With r²SCAN, we obtain for FeCoAl [P3m1] a log-log slope of magnetic moment versus volume of 1.11 and a modulus of hydrostatic compression of 165 GPa.